DFT results

| formula | symmetry | theory | result |
|---|---|---|---|
| orthorhombic Sc₉Se₂ | Cmc2₁ | DFT-r2SCAN | total spin moment 0.1 μB per formula unit |
| orthorhombic WBi₂O₇ | Fmm2 | r2SCAN+rVV10 | net magnetic moment per formula unit 0.00 μB |